When TbCuB5O10 in Ibam is calculated with DFT-r2SCAN, the net moment without 4f moments is 1 μB per formula unit and the magnetisation without 4f moments is 0.069 T.

We ran DFT-r2SCAN on ErMn2Ge2 in I4/mmm and found that its net moment without 4f moments is 0.00 μB per formula unit.

We ran r2SCAN+rVV10 on Tl2Tm2PaSe6 in C2/m and found that its net moment without 4f moments is 1 μB per formula unit and its magnetisation without 4f moments is 0.035 T.